## orthorhombic Cu7 Ga2 Zn2 in Imm2
DFT-r2SCAN results
real part ε_1 of the complex permittivity for 633 nm light: -16
ε″(633 nm): 8.3

## HfTaC2 in R-3m
DFT-r2SCAN results
real part ε_1 of the complex permittivity for 633 nm light: -0.19
ε″(633 nm): 5.1

## tetragonal Al1 Mg1 in P4/mmm
DFT-r2SCAN results
real part ε_1 of the complex permittivity for 633 nm light: -35
ε″(633 nm): 42

## CaNi2As2 in P-3m1
DFT-r2SCAN results
real part ε_1 of the complex permittivity for 633 nm light: -7.0
ε″(633 nm): 11

## hexagonal Hf5 Sn3 Zn1 in P6_3/mcm
DFT-r2SCAN results
real part ε_1 of the complex permittivity for 633 nm light: 6.4
ε″(633 nm): 16

## tetragonal Au1 La2 P3 Pt4 in P-4m2
DFT-r2SCAN results
real part ε_1 of the complex permittivity for 633 nm light: 8.9
ε″(633 nm): 15

## monoclinic Hf3 N6 Sc2 Ta1 in C2/m
DFT-r2SCAN results
real part ε_1 of the complex permittivity for 633 nm light: -14
ε″(633 nm): 3.4

## monoclinic Al1 Bi1 Ga1 in P2_1/m
DFT-r2SCAN results
real part ε_1 of the complex permittivity for 633 nm light: -22
ε″(633 nm): 26

## hexagonal Ba5 Ga5 Sb1 in P-6m2
DFT-r2SCAN results
real part ε_1 of the complex permittivity for 633 nm light: 1.1
ε″(633 nm): 19

## tetragonal Al1 Ti2 V1 in P4/mmm
DFT-r2SCAN results
real part ε_1 of the complex permittivity for 633 nm light: 8.7
ε″(633 nm): 26

## orthorhombic Ti13 Zr3 in Amm2
DFT-r2SCAN results
real part ε_1 of the complex permittivity for 633 nm light: -1.8
ε″(633 nm): 31

## trigonal Ca2 In6 Pd1 in P-3m1
DFT-r2SCAN results
real part ε_1 of the complex permittivity for 633 nm light: -14
ε″(633 nm): 14

## BaPtBi in P-6m2
r2SCAN+rVV10 results
real part ε_1 of the complex permittivity for 633 nm light: -2.1
ε″(633 nm): 8.2

## hexagonal As2 Hf4 P1 Sb1 in P-6m2
DFT-r2SCAN results
real part ε_1 of the complex permittivity for 633 nm light: -5.3
ε″(633 nm): 20

## rhombohedral Ga4 Ni1 Ru2 Y1 in R-3m
DFT-r2SCAN results
real part ε_1 of the complex permittivity for 633 nm light: -3.1
ε″(633 nm): 18

## ZrNiRhPd in Pmmm
DFT-r2SCAN results
real part ε_1 of the complex permittivity for 633 nm light: 26
ε″(633 nm): 31

## trigonal Hf1 N3 Y2 in P-3m1
DFT-r2SCAN results
real part ε_1 of the complex permittivity for 633 nm light: -0.98
ε″(633 nm): 0.71

## monoclinic La3 Ni3 Si1 in C2/m
DFT-r2SCAN results
real part ε_1 of the complex permittivity for 633 nm light: -3.3
ε″(633 nm): 19

## Rh3In4 in R-3m
DFT-r2SCAN results
real part ε_1 of the complex permittivity for 633 nm light: -7.0
ε″(633 nm): 15

## orthorhombic Mo1 Ni1 Rh2 in Pmmn
DFT-r2SCAN results
real part ε_1 of the complex permittivity for 633 nm light: 8.4
ε″(633 nm): 49

## tetragonal Pd1 Ti1 Zn1 in P4/nmm
DFT-r2SCAN results
real part ε_1 of the complex permittivity for 633 nm light: -6.7
ε″(633 nm): 35

## Nb2Ru3Zn2 in C2/m
DFT-r2SCAN results
real part ε_1 of the complex permittivity for 633 nm light: 16
ε″(633 nm): 32

## LaPtGe in I41md
DFT-r2SCAN results
real part ε_1 of the complex permittivity for 633 nm light: -2.8
ε″(633 nm): 12

## rhombohedral Au1 Ba3 Pd8 in R3m
DFT-r2SCAN results
real part ε_1 of the complex permittivity for 633 nm light: 6.6
ε″(633 nm): 18

## monoclinic Hf1 Pd3 Sc1 in C2/m
DFT-r2SCAN results
real part ε_1 of the complex permittivity for 633 nm light: 1.6
ε″(633 nm): 13

## tetragonal Au2 Ca2 In1 in P4/mbm
DFT-r2SCAN results
real part ε_1 of the complex permittivity for 633 nm light: -7.9
ε″(633 nm): 14

## V2CoNiIr2Al2 in P-4m2
DFT-r2SCAN results
real part ε_1 of the complex permittivity for 633 nm light: 15
ε″(633 nm): 17

## monoclinic Al1 Ga4 In1 in C2/m
DFT-r2SCAN results
real part ε_1 of the complex permittivity for 633 nm light: -27
ε″(633 nm): 29

## Ca2MgZn4Ga3 in P-4m2
DFT-r2SCAN results
real part ε_1 of the complex permittivity for 633 nm light: 1.4
ε″(633 nm): 13

## Sc8Ge3Te4S in R-3m
DFT-r2SCAN results
real part ε_1 of the complex permittivity for 633 nm light: 4.8
ε″(633 nm): 14

## YTaCo in P4/nmm
DFT-r2SCAN results
real part ε_1 of the complex permittivity for 633 nm light: 5.8
ε″(633 nm): 21

## orthorhombic La2 Pd1 Zn5 in Cmcm
DFT-r2SCAN results
real part ε_1 of the complex permittivity for 633 nm light: -9.7
ε″(633 nm): 16